DFT results

Task: estimate the r2SCAN result for YBC in C2/m.
Answer: absorption of a small sphere in water (400 to 700 nm) 22 μm²/μm³ and absorption of a small sphere in water (700 to 1350 nm) 11 μm²/μm³

Q: What does r2SCAN give for SrCaZnSi3 in Fmmm?
A: The absorption of a small sphere in water (400 to 700 nm) is 10 μm²/μm³ and the absorption of a small sphere in water (700 to 1350 nm) is 11 μm²/μm³.